Q: What does hybrid DFT (HSE06) give for the Mg–N complex (Mg_Zn–N_O) in ZnO (remark: the host may rearrange around Mg_Zn–N_O(+3))?
A: The (3+/0) charge transition level above the VBM is 0.49 eV and the (3+/0) charge transition level below the CBM is 2.05 eV.

Q: What does DFT (r2SCAN) give for Ti7In3 in #12?
A: The compression modulus is 103 GPa.

Q: What does DFT (r2SCAN) give for Sc6Co2In in Immm?
A: The magnetization is 0.007 T and the spin polarization ratio at the Fermi level is -4 %.

Task: estimate the DFT (r2SCAN) result for Cu2MgSiTe4 in #121.
Answer: a-axis lattice thermal conductivity at 300 K (r2SCAN, phonon BTE) 6.61 W/m-K, component of the lattice thermal conductivity tensor along b at 300 K (DFT-r2SCAN, BTE) 6.61 W/m-K, lattice thermal conductivity along the c axis at 300 K (BTE, r2SCAN) 5.26 W/m-K, phonon MFP at 50% of cumulative κL at 300 K from the Boltzmann transport equation with r2SCAN 111.1 nm, r2SCAN-BTE orientationally averaged lattice thermal conductivity at 300 K in the isotopically pure limit 6.29 W/m-K and four-phonon contribution to the total scattering rate of heat-carrying phonons at 300 K (BTE, r2SCAN) 17.0 %

Q: What does DFT (r2SCAN) give for CaSn(001) in #63 (CaSn termination above CaSn)?
A: The surface energy per unit area is 0.64 J m-2.

Q: What does r2SCAN+U give for Mg2FeF6 in P42/mnm?
A: The C11 is 139 GPa, the C12 is 98.4 GPa, the C13 is 75.6 GPa, the C33 is 190 GPa, the C44 is 43.7 GPa and the C66 is 95.5 GPa.

Task: estimate the a thermal average over PBEsol's bands (fitted to HSE06's) result for Cu2GaAlO4 in #164.
Answer: valence-band conductivity effective mass based on HSE06 bands 2.365 m_0

Q: What does r2SCAN+rVV10 give for the (110) surface of Al2SiTe in I-42d (ending in Al over SiTe)?
A: The surface relaxation Δz of the outer Al atoms (relative to the slab center, outward positive) is -0.64 Å.